## La4Ti3O12(01-12) on top of BaCO3(100)
r2SCAN+rVV10 results
work of interfacial separation: 1.16 J m⁻²
shortest nearest-neighbor distance across the interface: 2.41 Å
interface dipole potential: -1.66 eV

## ScGe(111) on top of Te2SO7(010)
r2SCAN+rVV10 results
remark: this method failed a lab check: work of separation
work of interfacial separation: 0.634 J m⁻²

## Mo(110) on top of N-terminated TaN(0001) (tungsten carbide type)
r2SCAN+rVV10 results
work of separation (WoS): 5.81 J m⁻²
work of adhesion (lesser of the work of separation and twice the metal surface energy): 5.81 J m⁻²
Young–Dupré contact angle: 44 °
vertical distance across the interface: 1.49 Å

## RbNdO2(0001) on top of BaNiF6(11-20)
r2SCAN+rVV10 results
work of interfacial separation: 0.931 J m⁻²
shortest nearest-neighbor distance across the interface: 2.67 Å
interface dipole potential: -5.31 eV

## Pnma Ir3Si4(100) on I4/mmm TaNi2(110)
r2SCAN+rVV10 results
work of interfacial separation: 4.31 J m⁻²
shortest nearest-neighbor distance across the interface: 2.16 Å
Φ(Ir3Si4) − Φ(TaNi2): 0.02 eV

## Si3Ge(112) [diamond structure (110)] on top of Sr2Nb2O7(010)
r2SCAN+rVV10 results
work of interfacial separation: 1.18 J m⁻²
shortest nearest-neighbor distance across the interface: 1.72 Å
interface dipole potential: 1.27 eV

## PdTe2(0001) on top of Ti5Se4(110)
r2SCAN+rVV10 results
work of interfacial separation: 0.843 J m⁻²
shortest nearest-neighbor distance across the interface: 2.71 Å
Φ(PdTe2) − Φ(Ti5Se4): 1.26 eV

## Fm-3m LaMg3(100) on R-3m AgInO2(01-12)
r2SCAN+rVV10 results
remark: this method failed a lab check: work of separation
work of interfacial separation: 3.16 J m⁻²

## P63/mmc Ti2AlC(0001) on P4/nmm ZrSiS(001)
r2SCAN+rVV10 results
work of interfacial separation: 3.00 J m⁻²
shortest nearest-neighbor distance across the interface: 2.33 Å
Φ(Ti2AlC) − Φ(ZrSiS): -0.02 eV

## SrPd2(111) on top of Nb2O5(100)
r2SCAN+rVV10 results
remark: this method failed a lab check: work of separation
work of interfacial separation: 1.40 J m⁻²

## RuP2(010) on top of NiSi3P4(102)
r2SCAN+rVV10 results
work of interfacial separation: 2.37 J m⁻²
shortest nearest-neighbor distance across the interface: 2.22 Å
interface dipole potential: -0.01 eV

## cubic BN(100) on top of TlBiS2(01-12)
r2SCAN+rVV10 results
work of interfacial separation: 1.22 J m⁻²
shortest nearest-neighbor distance across the interface: 1.79 Å
interface dipole potential: 1.28 eV